First-principles data

| Crystal | Symmetry | Theory | Remark | Net moment [μB/formula unit] |
|---|---|---|---|---|
| CoSiO3 | P21 | r²SCAN+U | - | 0.00 |
| BaNi2O4 | P6322 | r²SCAN+U | - | 0.00 |
| Ca3Hf2O7 | Cmc21 | r2SCAN | - | 0.00 |
| ZrWO5 | Pnma | r²SCAN+rVV10 | - | 0.00 |
| ErFe2Al | Pmma | r2SCAN | 4f moments left out; the magnetic order is undecided | 4.22 |
| Li4NCl | R-3m | r2SCAN | - | 0.00 |
| Bi2TeS2 | P321 | rev-vdW-DF2 | - | 0.00 |
| Au10Ga2Al33N35 | P3m1 | PBEsol | - | 0.00 |
| TiReS2Se2 | P3m1 | LDA | - | 0.00 |
| AlHTe | P212121 | r²SCAN+rVV10 | - | 0.00 |
| NiCuZn3Sb3 | P3m1 | r2SCAN | - | 0.00 |
| La11Cu4Si6 | C2/m | r2SCAN | - | 0.55 |